Simulation summary

With r2SCAN+U, we obtain for Mn₈Ca₆Na₂H₃Si₁₅BO₄₅ (space group P1, #1) a cell volume V of 919.2 Å³, a number of formula units Z of 1 and a volume per atom of 11.49 Å³. Calculations on Pb₂CaSrO₆ (space group I-42m, #121) with GGA-PBEsol yield a unit cell volume of 287.4 Å³ and a number of formula units Z of 2. Calculations on GaCsTe₂ (space group C2/c, #15) with r2SCAN+rVV10 yield a unit cell volume of 2490 Å³ and a number of atoms in the cell of 64. Calculations on In₂Cd₃O₆ (space group R3m, #160) with GGA-PBE yield a cell volume (hexagonal axes, Z = 3) of 521.4 Å³. Calculations on tetragonal CuBa₂Tl₂O₆ with PET-MAD-S 1.6 (machine-learned potential) yield a unit-cell volume of 350.8 Å³, a number of formula units Z of 2 and a volume per atom of 15.94 Å³. With vdW-DF-cx, we obtain for Sn₈PdRu (space group I-4c2, #120) a conventional cell volume of 955.5 Å³ and a number of atoms in the cell of 40. Calculations on Ti4Cu3 (space group P6/mmm) with r2SCAN+SOC yield a unit cell volume of 100.8 Å³ and a number of formula units Z of 1. Calculations on TiHf₂S₃Se₃ (space group R3, #146) with rVV10 yield a unit cell volume (hexagonal axes) of 626.4 Å³ and a number of atoms in the cell of 27.